Task: estimate the HSE06 result for LiCoCrO4 [No. 15].
Answer: sizes of the largest moments within atomic spheres (Cr) 2.40 μB and sizes of the largest moments within atomic spheres (Co) 1.08 μB

Q: What does HSE06 give for Cs3CoCl7 [No. 14]?
A: The sizes of the largest moments within atomic spheres (Co) is 1.50 μB.

Task: estimate the HSE06 result for PmMo3(BO3)4 [No. 155] (remark: 4f moments left out).
Answer: sizes of the largest moments within atomic spheres (Mo) 1.76 μB

Task: estimate the HSE06 result for AlCrO4 [No. 65].
Answer: sizes of the largest moments within atomic spheres (Cr) 1.07 μB

Task: estimate the HSE06 result for V2O3F3 [No. 5].
Answer: sizes of the largest moments within atomic spheres (V) 0.78 μB

Q: What does HSE06 give for Mg2GaCrN4 [No. 31]?
A: The sizes of the largest moments within atomic spheres (Cr) is 0.88 μB.

Q: What does HSE06 give for Ba2LaWO6 [P21/c]?
A: The sizes of the largest moments within atomic spheres (W) is 0.41 μB.

Q: What does HSE06 give for CsFeCrCl6 [No. 5]?
A: The sizes of the largest moments within atomic spheres (Fe) is 3.61 μB and the sizes of the largest moments within atomic spheres (Cr) is 2.77 μB.

Q: What does HSE06 give for TlMnSnBr5 [No. 15]?
A: The sizes of the largest moments within atomic spheres (Mn) is 4.43 μB.

Q: What does HSE06 give for ZnNiCrO4 [No. 74]?
A: The sizes of the largest moments within atomic spheres (Cr) is 2.32 μB, the sizes of the largest moments within atomic spheres (Ni) is 1.20 μB and the sizes of the largest moments within atomic spheres (O) is 0.10 μB.

Q: What does HSE06 give for Cs2Cu2F7 [No. 12]?
A: The sizes of the largest moments within atomic spheres (Cu) is 0.48 μB.

Q: What does HSE06 give for RbFe2Cl8 [No. 12]?
A: The sizes of the largest moments within atomic spheres (Fe) is 3.86 μB and the sizes of the largest moments within atomic spheres (Cl) is 0.15 μB.